First-principles data

| crystal | symmetry | method | result |
|---|---|---|---|
| tetragonal CsRbF₂ | P4/mmm | PBEsol | softest optical mode frequency at q = 0 (negative if unstable) 15.74 cm^-1; mean electronic dielectric constant ε∞ 2.571; polarization-averaged long-wavelength refractive index 1.603; refractive index difference ne − no -0.013 |
| monoclinic Ba₂GeSe₂S₂ | P2₁/m | r²SCAN+rVV10 shifted to the HSE06 gap | n∞ 2.29; high-frequency relative permittivity 5.22; real part of the complex refractive index at 589 nm 2.40; birefringence Δn at long wavelengths 0.109; birefringence at a wavelength of 589 nm 0.129; Abbe number Vd 14 |